Computed values

Ta3BeB8 (Fmm2)
functional: r2SCAN
unit-cell volume: 427.2 Å³
number of formula units Z: 4
volume per atom: 8.900 Å³

Ta2Mn (I4/mmm)
functional: r2SCAN
volume of the conventional unit cell (6 atoms): 92.94 Å³
volume per atom: 15.49 Å³

CdSb (P4/mmm)
functional: r2SCAN
unit cell volume: 111.5 Å³
number of atoms in the cell: 4
volume per atom: 27.86 Å³

Ga2B3P5 (Imm2)
functional: PBEsol
unit cell volume (Z = 2): 291.6 Å³
volume per atom: 14.58 Å³

NiCoO2 (R-3m)
functional: PBEsol
volume of the conventional unit cell (hexagonal axes): 111.7 Å³
number of atoms in the cell: 12

PdTiS2 (P4/mmm)
functional: r2SCAN+rVV10
unit cell volume (Z = 1): 67.80 Å³

ordered PtGe0.5Si0.5 (Pmc2_1)
functional: SevenNet-0 (machine-learned potential)
conventional cell volume: 131.0 Å³
number of atoms in the cell: 8

FeMoF6 (P2/c)
functional: r2SCAN+U
volume of the unit cell: 212.3 Å³
number of formula units Z: 2
volume per atom: 13.27 Å³

LiAgZnGeTe4 (I-4)
functional: PBEsol+U
unit cell volume: 463.7 Å³
number of atoms in the cell: 16

Tm2Ti2O7 (Fd-3m)
functional: r2SCAN
unit-cell volume (88 atoms): 998.8 Å³
volume per atom: 11.35 Å³

Rh2PtSn4 (R-3m)
functional: r2SCAN
cell volume (hexagonal axes, Z = 3): 427.4 Å³
volume per atom: 20.35 Å³

KCe(NH2)4 (C2/c)
functional: r2SCAN
unit cell volume: 664.7 Å³
number of formula units Z: 4
volume per atom: 11.87 Å³

Pd4SeS7 (R3)
functional: PBEsol
volume of the unit cell (hexagonal axes): 614.1 Å³
number of formula units Z: 3

ordered Hf0.5Zr0.5S0.75Se1.25 (P3m1)
functional: r2SCAN+D3(BJ)
cell volume (12 atoms): 291.6 Å³

In2SeBr2Cl2 (Fmmm)
functional: MACE-MPA-0 (machine-learned potential)
unit cell volume (28 atoms): 963.1 Å³

CuGaSn (F-43m)
functional: MS-B86bl
conventional cell volume: 227.6 Å³
number of atoms in the cell: 12
volume per atom: 18.96 Å³

CaMgP2Se6 (R3)
functional: rVV10
conventional cell volume (hexagonal axes, Z = 3): 774.3 Å³

Sc2TiIn (Cmcm)
functional: r2SCAN
volume of the unit cell: 348.8 Å³
number of formula units Z: 4

LiCuTi4S8 (F-43m)
functional: GFN1-xTB (tight binding)
volume of the unit cell: 972.9 Å³
number of atoms in the cell: 56

TiRuCoGa (F-43m)
functional: HSE06
volume of the unit cell (Z = 4): 206.2 Å³

Pd2ZrSn (Fm-3m)
functional: optB88-vdW
unit cell volume: 291.4 Å³
number of formula units Z: 4

CsSnBr3 (I4/mcm)
functional: HSE06
volume of the unit cell: 795.3 Å³
number of formula units Z: 4
volume per atom: 39.77 Å³

LaMgSb2 (P4/nmm)
functional: r2SCAN+rVV10
unit cell volume: 223.0 Å³
number of formula units Z: 2
volume per atom: 27.87 Å³

rock-salt RbBr (Fm-3m)
functional: LDA
volume of the unit cell (8 atoms): 296.5 Å³
volume per atom: 37.06 Å³

Pd6GeSi2 (P-62m)
functional: SevenNet-0 (machine-learned potential)
remark: doubtful: it relaxed to a cell whose proportions differ from the given one's by over 8%
conventional cell volume (Z = 1): 134.6 Å³

Ta2PdSi2 (Immm)
functional: BEEF-vdW
unit-cell volume: 153.0 Å³
number of atoms in the cell: 10

InGa3As3P (Cm)
functional: PET-OMat-S (machine-learned potential)
cell volume: 391.7 Å³
number of atoms in the cell: 16
volume per atom: 24.48 Å³

CaMnO(SeO3) (Pnma)
functional: r2SCAN+U
unit cell volume: 409.1 Å³
number of atoms in the cell: 28

YIr5 (P6/mmm)
functional: r2SCAN
volume of the conventional unit cell: 103.1 Å³
number of atoms in the cell: 6

K2AuCoO4 (Amm2)
functional: PBEsol
unit cell volume (Z = 2): 294.2 Å³

Ca4TiN4 (Cmcm)
functional: r2SCAN
volume of the conventional unit cell (36 atoms): 576.7 Å³
volume per atom: 16.02 Å³

Cu3TaTe3Se (R3m)
functional: r2SCAN+rVV10
volume of the unit cell (hexagonal axes, 24 atoms): 596.2 Å³